Simulation summary

Formula	Case	Theory	Remark	Unrelaxed charge transition level from E_VBM, +1 → +2 in the +1 geometry [eV]	Vertical charge transition level below the CBM, charge +1 to +2 [eV]
non-crystalline ZrO2	holes trapped by the film itself, ⟨…⟩ over sites	HSE06	this method missed its lab check; a learned potential made the glass; only 1 of 6 sites gave a value	-0.57	5.54